| Formula | Space group | Method | Energy above hull [meV/atom] | Cohesive energy [eV/atom] | States at Fermi level [per eV per atom] | Unenhanced Sommerfeld coefficient [mJ/(mol K²)] | Density [g/cm³] | Formation energy with spin-orbit coupling [eV/atom] |
|---|---|---|---|---|---|---|---|---|
| HfTi3Bi | No. 12 | r2SCAN | 6 | 4.69 | 0.48 | 5.65 | 8.73 | -0.130 |